First-principles data

[r²SCAN, at 300 K with vibrations] Ir2OsO6 in P42/mnm: volume at 300 K with vibrations by r2SCAN = 10.70 Å³ per atom
[r²SCAN, at 300 K with vibrations] NiZn2 in Immm, #71: volume at 300 K with vibrations by r2SCAN = 12.46 Å³ per atom